Simulation summary

Formula & Space group & System & Theory & Surface energy γ [J/m2] \\
\hline
Ba4CuAsS3 & P63/mmc & (11-20) surface & DFT-r2SCAN & 0.72 \\